DFT results

Task: estimate the derived from G0W0 from r2SCAN result for ordered In₀.₂Al₀.₈Sb (Imm2).
Answer: theoretical absolute offset of the G₀W₀ energy gap Eg from 0.95 eV 0.74 eV